Calculated properties

- Dy₂Cu(SO₄)₂(TeO₃)₂ [P1̄]: r²SCAN S–O nearest-neighbor distance 1.46 angstrom, Te–O nearest-neighbor distance 1.88 angstrom, Cu–O nearest-neighbor distance 1.94 angstrom, Dy–O nearest-neighbor distance 2.27 angstrom
- Y5SnBi4 [I4/m]: r2SCAN+rVV10 ħω_p 2.86 eV, r.m.s. Fermi speed 5.75 ×10⁵ m/s, product of electrical resistivity ρ and carrier mean free path λ 37.0 ×10⁻¹⁶ Ω m², lowest free-carrier plasma energy 2.78 eV, largest principal value of ω_p 3.01 eV, ρλ along the most favorable axis 34.0 ×10⁻¹⁶ Ω m²